Calculated properties

Within r2SCAN meta-GGA, AlBNP in Pmm2 (-2.4% uniaxial strain along [001]) is found to have a longest Al–neighbour distance in the first coordination sphere of 1.905 Å and a mean strain normal to the load axis of 0.659 %. Ra3Tc2O7 in I4/mmm was studied in r2SCAN meta-GGA, where its Neel temperature equals 529 K, its mean-field ordering temperature equals 954 K, its Weiss temperature equals -832 K, its width of the magnon spectrum equals 191 meV and its maximum magnon velocity equals 75 km/s. Zn$_2$GeTe$_4$ in No. 121 was studied in HSE06 hybrid DFT, where its lattice parameter a equals 6.163 Å, its c-axis length equals 11.55 Å, its ρ equals 5.402 g/cm^3 and its mean NN distance equals 2.618 Å. Within HSE06 hybrid DFT, MnIrPt2 in P4/mmm (remark: not the ground state; doubtful: it includes the strain energy of another functional's geometry) is found to have an E$_{form}$ of -0.4 eV atom⁻¹. Within r2SCAN meta-GGA, the (100) surface of A15 Nb3Ga in Pm-3n (ending in half a plane of Nb over Nb2Ga) is found to have an average surface stress (f$_{xx}$ + f$_{yy}$)/2 (positive in tension) of 2.2 N/m. Within r2SCAN meta-GGA, Pd$_9$Cu$_2$Sn in No. 123 is found to have an unscreened Drude plasma energy of 3.72 eV, a smallest principal value of unscreened ħω_p of 3.29 eV, a quasi-static Q$_{LSPR}$ (−ε$_1$/ε$_2$) at 633 nm of 0.68, a solar absorptance of an opaque sample of 30 %, a fraction of daylight transmitted by a 10-nm-thick film of 26 % and a bandwidth of hyperbolic dispersion of 0.00 eV. Mo$_3$N in No. 182 was studied in HSE06 hybrid DFT, where its wavenumber of the lowest-lying optical phonon at the Brillouin zone centre (negative if imaginary) equals 118.9 cm-1. Within r2SCAN meta-GGA, Mo$_5$Ge$_3$ in No. 140 is found to have a CIE 1976 lightness of 80, an a* of -1, a b* value of -1 and a C* of 1. Zr$_4$NbTe$_4$ in No. 87 was studied in r2SCAN meta-GGA, where its average Bader volume of Zr equals 16.6 Å3, its average Bader volume of Nb equals 20.2 Å3 and its average Bader volume of Te equals 34.3 Å3. Within GFN1-xTB (tight binding), PtNbSe$_4$ in No. 10 is found to have a wavenumber of the lowest-lying optical phonon at the Brillouin zone centre (negative if imaginary) of -108.0 cm-1. Within r2SCAN+U+rVV10, Rb$_3$K$_3$NiBr$_8$ in No. 166 is found to have a hole effective mass in the ab plane of 17 m_e and a m$_h$* along c of 35 m_e. C2/m Hf2Te(001) on C2/c SrGa4O7(110) was studied in r2SCAN+rVV10 (remark: this method failed a lab check: work of separation), where its interface separation energy equals 1.69 J/m2. Within rVV10, a free-standing 2D crystal of SnSe (tin(II) selenide) in No. 11 (1-layer) (remark: doubtful: the cells may differ in a second way, such as a distortion that only some of them made, so their differences needn't come from the stated change) is found to have a cleaving energy of 0.5 J/m2. MgIn4Sn4 in I4/mmm was studied in r2SCAN meta-GGA, where its ε$_2$ at 3 eV excluding the intraband (Drude) term equals 6.9 and its ε$_2$ at 5 eV excluding the intraband (Drude) term equals 1.3. Within r2SCAN meta-GGA, Y$_2$NiGa$_3$ in No. 8 is found to have an absorption cross section per particle volume (C$_{abs}$/V) for a small sphere immersed in water, 400 to 700 nm of 15 μm²/μm³ and an absorption cross section per particle volume (C$_{abs}$/V) for a small sphere immersed in water, 700 to 1350 nm of 5.7 μm²/μm³. LiFeInF$_6$ in No. 102 was studied in r2SCAN+U, where its Weiss temperature equals -1.1 K. Within r2SCAN+D3(BJ)-ATM, a Bi$_\text{As}$ center (site 2 of 2) in orpiment (diarsenic trisulfide) in No. 14 (sublattice concentration 1/16) (remark: doubtful: it includes the strain energy of another functional's geometry) is found to have a substitution energy E$_{sub}$ of -0.3 eV. LaYAu in No. 38 was studied in r2SCAN meta-GGA, where its average Bader volume of La equals 27.1 Å3, its average Bader volume of Y equals 20.3 Å3 and its average Bader volume of Au equals 39.6 Å3. Within r2SCAN+rVV10, amorphous 81.8In$_2$O$_3$–18.2ZnO (mol%) (remark: a learned potential made the glass; this method failed its lab check; its conductivities tend to be low) is found to have an Allen–Feldman κ at 600 K of 0.876 W/mK. LiMnCl$_4$ in No. 2 was studied in r2SCAN+U+rVV10, where its m*$_{DOS}$,h equals 7.0 m_e, its effective DOS N$_v$ (T = 300 K) equals 4.7e+20 cm⁻³ and its energy separation to the next valence band of the same spin equals 0.08 eV. YbAuIn in P-62m was studied in r2SCAN meta-GGA, where its Yb 5d partial density of states at the Fermi level per eV per Yb atom equals 0.71, its Yb 4f partial density of states at the Fermi level per eV per Yb atom equals 1.19, its Au 5d partial density of states at the Fermi level per eV per Au atom equals 0.080, its In 5s partial density of states at the Fermi level per eV per In atom equals 0.038 and its In 5p partial density of states at the Fermi level per eV per In atom equals 0.60. Within r2SCAN meta-GGA, Ra$_2$ZnN$_2$ in No. 139 is found to have a convex hull distance ΔE$_{hull}$ of 0.0 meV per atom, an energy of cohesion of 3.24 eV atom⁻¹, a ρ of 7.42 g/cm^3 and a ΔE$_f$ with SOC of -0.452 eV atom⁻¹. Within r2SCAN meta-GGA, CaZn2Ge2 in C2/m is found to have an electric field gradient V$_{zz}$ at Ca of 0.70 ×10²¹ V/m², an EFG asymmetry parameter η at the Ca site of 0.52, an absolute value of eQV_zz/h at the calcium nucleus of 0.694 MHz, a highest Ca NQR frequency of 0.145 MHz, an electric field gradient V$_{zz}$ at Zn of 1.64 ×10²¹ V/m² and an EFG asymmetry parameter η at the Zn site of 0.37. Within r2SCAN meta-GGA, Mg3NpN4 in I4/mmm is found to have a nearest-neighbour Np–N distance of 2.01 Å and a nearest-neighbour Mg–N distance of 2.18 Å. Within r2SCAN meta-GGA, Au$_3$Ge$_4$ in No. 12 is found to have an average Bader volume of Au of 22.9 Å3 and an average Bader volume of Ge of 17.9 Å3. Within r2SCAN+U, Mg$_5$Ni$_2$O$_8$ in No. 71 is found to have a mean atomic volume of 10 Å3/atom. C$_{13}$H$_{12}$ClNO$_2$ in No. 2 was studied in r2SCAN+rVV10 shifted to the HSE06 gap, where its direct optical absorption onset E$_{onset}$ at 1 μm⁻¹ equals 3.81 eV, its computed onset energy in excess of the band gap E$_g$ equals 0.04 eV, its direct optical absorption onset E$_{onset}$ at 10 μm⁻¹ equals 3.97 eV, its 589 nm absorption coefficient due to k-conserving transitions equals 0.00 per μm and its photovoltaic efficiency limit of a 0.5 μm film from direct optical transitions equals 0.2 %. MnCr$_2$VO$_8$ in No. 65 was studied in r2SCAN+U, where its maximum ρλ over the transport axes equals 56.8 ×10⁻¹⁶ Ω m² and its transport spin polarization P$_t$ equals 100 %. Within DFT (PBEsol), Pb4GeSe3Te2 in R-3m is found to have a computed band gap E$_g$ of 0.2 eV. Within r2SCAN+rVV10, ordered Hg$_{0.5}$Zn$_{0.5}$Se in No. 160 is found to have a bulk elastic modulus of 59 GPa. Within r2SCAN+U and HSE06, FeTa$_3$(PO$_4$)$_6$ in No. 146 is found to have a square of the largest thickness-shear coupling factor k of 0.1 %, a maximum e$_{31}$,f of a clamped film of 0.10 C m⁻² and an energy harvesting figure of merit in the optimum orientation of 0.13 GPa. Within r2SCAN+rVV10, an IrSi(010)/Ga$_2$AsP(100) [zincblende (110)] junction is found to have a smallest cross-interface atomic separation of 2.23 Å and an interfacial dipole shift of 0.33 eV.